Calculated properties

r²SCAN predicts that triclinic V9S8 (P1) (600 K) has a heat-carrier mean free path (median) of 28 nm, a median phonon group velocity (heat-carrying modes) of 3.3 km s⁻¹ and a median relaxation time τ of the heat carriers of 7.7 ps. r2SCAN+rVV10 gives monoclinic Tl2US3 (P21/m) an electron band mass of 5.80 m_0. r2SCAN+U gives monoclinic YCoW2O8 (P2) an energy separation to the next valence band of the same spin of 0.05 eV. r²SCAN gives orthorhombic Ag3Zn2Ga (Cmcm) a volume per atom of 16.4 Å³ per atom. r2SCAN+rVV10 predicts that triclinic Li2SrHfCl8 (P-1) has a formation enthalpy of -2.30 eV per atom. WC gives rhombohedral Pb3SnO6 (R-3) (at p = 3 GPa) a volume per atom of 14.0 Å³ per atom. r²SCAN gives orthorhombic gallium vanadate (Cmcm) ([100] axis strained uniaxially by -1.5%) a volume per atom of 11.5 Å³ per atom. r²SCAN predicts that YRhSb (P-62m) has a main component V_zz of the EFG tensor at Y of -2.16 ×10²¹ V/m², a η_Q(Y) of 0.86, a main component V_zz of the EFG tensor at Sb of 10.2 ×10²¹ V/m², a η_Q(Sb) of 0.88, a magnitude of C_Q(Sb) of 133 MHz and a highest Sb NQR frequency of 36.0 MHz. r2SCAN with HSE06 band edges gives F substituting for O (F_O) in monoclinic AlV3O9 (C2/c) (8f site at (0.17, 0.04, 0.85), most favorable growth conditions for the defect) (remark: further charges may be stable) a defect formation enthalpy with the Fermi energy at midgap of 0.18 eV. When As2Te3 (C2/m) is measured, the formation enthalpy is -9 kcal/mol (298 K). r²SCAN predicts that beta-arsenic(III) telluride (NSP calculation) has a formation enthalpy of 0.02 eV per atom. r²SCAN predicts that hexagonal PuMnGe (P63/mmc) has a mean Bader basin volume V_Bader of Pu of 20.9 Å3, a mean Bader basin volume V_Bader of Mn of 15.1 Å3 and a mean Bader basin volume V_Bader of Ge of 22.6 Å3. r²SCAN predicts that tetragonal Ca2NiRh4As3 (P-4m2) has a net magnetic moment μ of 0.10 Bohr magnetons per atom. r²SCAN gives a-Mg0.7Zn0.3O/GaN (remark: a learned potential made the glass) an insulator mass density ρ of 3.745 g/cc and an electronic contribution to the insulator's dielectric constant of 3.266. r²SCAN gives NbNiGe2 (P4/nmm) a ρλ figure of merit along the worst transport axis of 44.7 ×10⁻¹⁶ Ω m². r2SCAN+rVV10 predicts that monoclinic Tl2Tm2PaS6 (C2/m) (remark: 4f levels left out) has an energy above the convex hull of 40 meV/atom, a volumetric mass density of 6.39 g/cc, a total magnetic moment μ_tot excluding 4f electrons of 1 μB per formula unit and a ΔE_f with SOC of -1.718 eV per atom. r2SCAN + SOC predicts that holes in BiGaZrO5 (C2/c) has a Seebeck coefficient S at T = 900 K and doping concentration 1e+18 cm⁻³ of 705 μV K⁻¹, a Seebeck coefficient S at T = 900 K and doping concentration 1e+19 cm⁻³ of 507 μV K⁻¹, a Seebeck coefficient S at T = 900 K and doping concentration 1e+20 cm⁻³ of 314 μV K⁻¹ and a Seebeck coefficient S at T = 900 K and doping concentration 1e+21 cm⁻³ of 144 μV K⁻¹. r2SCAN + SOC gives monoclinic C4H2O4Pb (P21/c) a valence-band spin splitting of 0.00 meV, a spin-splitting parameter α of the valence band of 0.00 eV Å, a conduction-band spin splitting Δ_c of 0.00 meV and a conduction band spin splitting parameter α_c of 0.00 eV Å. r2SCAN+U gives orthorhombic FeIn11Mo12O48 (Cmmm) a K_0 of 209 GPa. LDA gives a neutral Al vacancy (V_Al) (site 5 of 7) in triclinic CoAl3 (P-1) (in the cobalt-rich limit, using a cell of 32 atoms) (remark: doubtful: it includes the strain energy of another functional's geometry) a defect formation energy of 0.99 eV. r2SCAN+rVV10 gives InGaP2(001) [zincblende (100)]/Sr2Si(001) an interface separation energy of 1.39 J m-2, a d_min (film–substrate) of 2.38 Å and a dipole potential step across the interface of 2.13 eV. PBEsol+DMFT gives trigonal V3Si5C8 (P3m1) (constrained to the Nb3Si5C8 lattice) a largest local d moment surviving at long times in the paramagnet of 0.419 Bohr magnetons, a largest instantaneous d-shell magnetic moment of 1.749 Bohr magnetons and a quasiparticle mass enhancement of 1.320. DD-RSH-CAM gives rhombohedral ScIn3O6 (R3) (constrained to the YIn3O6 lattice) a calculated E_g of 4.33 eV. HSE06 gives orthorhombic RbSr2BiO5 (Immm) a calculated E_g^dir of 2.89 eV and a calculated band gap with SOC of 2.84 eV. r2SCAN+rVV10 with HSE06 band edges gives a Te vacancy (V_Te) in monoclinic BiGaTe (Cm) (Wyckoff position 2a at (0.78, 0, 0.21), chemical potentials most favourable to the defect) a formation energy (charge +2, Fermi level at VBM) of 1.42 eV, a formation energy (charge +1, Fermi level at VBM) of 1.80 eV, a formation energy (charge 0, Fermi level at VBM) of 1.57 eV, a formation energy (charge -1, Fermi level at VBM) of 2.41 eV, a formation energy (charge -2, Fermi level at VBM) of 3.61 eV and a formation energy (charge -4, Fermi level at VBM) of 7.40 eV. OFR2 gives rhombohedral Pd2Te3 (R-3) an electronic density of states near the Fermi level (within about 0.4 eV) of 0.519 states/eV per atom. r²SCAN predicts that rhombohedral LiCaRuGa3 (R3m) ((0001) in-plane biaxial strain of +0.75%) has a lattice parameter a of 5.484 Å, a cell length c of 12.23 Å, a volumetric mass density of 5.586 g/cc, an average distance from each atom to its closest neighbor of 2.699 Å, a shortest Ca nearest-neighbour distance of 3.042 Å and a distance from Ca to its farthest first-shell neighbor of 3.285 Å. PBEsol predicts that tetragonal Sc3Ir2Cu (P4/mmm) has a formation enthalpy of -0.77 eV per atom. r²SCAN predicts that cubic Laves phase YCo2 (Fd-3m) has a lowest q = 0 optical phonon frequency ν_opt (minus sign if imaginary) of 124.2 cm-1. r2SCAN with hybrid band edges gives amorphous Nb0.9Al0.1O2.4 on 4H-SiC (remark: a learned potential made the glass) a valence band offset (barrier for holes from 4H-SiC into Nb0.9Al0.1O2.4) of 2.399 eV. r2SCAN+rVV10 gives CaLa2HfAs4 (P2/m) a λ at the reflectance dip of 460 nm and a reflectance at the local minimum of the reflection spectrum of 34 %. r²SCAN gives monoclinic Mg2Pd8Al (C2/m) an imaginary dielectric function ε_2 (interband only) at 0.5 eV of 64, an imaginary dielectric function ε_2 (interband only) at 0.75 eV of 47, an imaginary dielectric function ε_2 (interband only) at 1 eV of 40, an imaginary dielectric function ε_2 (interband only) at 1.25 eV of 30, an imaginary dielectric function ε_2 (interband only) at 1.5 eV of 25 and an imaginary dielectric function ε_2 (interband only) at 2 eV of 18. HSE06 gives trigonal CaAlIO6 (P-31c) a calculated E_g^dir of 5.16 eV, a calculated band gap with SOC of 5.07 eV and a calculated lowest direct energy gap with spin–orbit effects of 5.16 eV.